Calculated properties

At the rSCAN level, W7CrN8 in P3m1 shows a unit cell volume of 157.8 Å³ and a number of atoms in the cell of 16.

According to MACE-MPA-0 (machine-learned potential), Co3AgAl4 in #229 has a volume of the conventional unit cell of 204.3 Å³, a number of atoms in the cell of 16 and a volume per atom of 12.77 Å³.

According to DFT (r2SCAN), Cu2ZnO4 in I41/a has a unit cell volume (Z = 4) of 270.2 Å³.

At the DFT (PBE) level, Sc5MnSi4 in #12 shows a volume of the conventional unit cell (Z = 4) of 728.0 Å³.

According to DFT (LDA), In2Ga2N3As in #25 has a cell volume V of 124.8 Å³ and a number of atoms in the cell of 8.

According to r²SCAN+rVV10, Cs2CeBi2Se6 in C2/m has a volume of the unit cell of 787.6 Å³ and a number of atoms in the cell of 22.

According to RPBE, wurtzite ZnTe in P63mc has a unit cell volume of 122.0 Å³ and a number of formula units Z of 2.

According to rev-vdW-DF2, Pb2Li2STeF2 in P4mm has a volume of the conventional unit cell of 158.8 Å³ and a number of formula units Z of 1.

At the vdW-DF-C09 level, TiIrRuCu in #47 shows a unit cell volume (Z = 1) of 53.61 Å³ and a volume per atom of 13.40 Å³.

At the DFT (r2SCAN) level, LaInO3 in P21/m shows a cell volume of 163.2 Å³, a number of formula units Z of 2 and a volume per atom of 16.32 Å³.

According to PET-MAD-S 1.6 (machine-learned potential), ScAu4 in I4/m has a unit cell volume of 179.5 Å³, a number of formula units Z of 2 and a volume per atom of 17.95 Å³.

At the DFT (r2SCAN) level, MnNiSi2 in #4 shows a cell volume of 90.08 Å³, a number of atoms in the cell of 8 and a volume per atom of 11.26 Å³.

According to DFT (r2SCAN), Sc3Zr2Sb3 in #193 has a cell volume V of 365.6 Å³ and a number of formula units Z of 2.

At the PET-OMat-S (machine-learned potential) level, Sc2SeS in #160 shows a unit cell volume (hexagonal axes) of 230.2 Å³, a number of formula units Z of 3 and a volume per atom of 19.18 Å³.

At the DFT (PBEsol) level, Sc2PS in C2/m shows a conventional cell volume of 141.1 Å³ and a number of atoms in the cell of 8.

At the WC level, Zn3SeTe2 in #186 shows a unit cell volume of 312.2 Å³ and a number of atoms in the cell of 12.